First-principles data

GaSc3 (Pm-3m, no. 221) was studied in DFT-r2SCAN, where its volume of the unit cell equals 84.16 Å³, its number of formula units Z equals 1 and its volume per atom equals 21.04 Å³.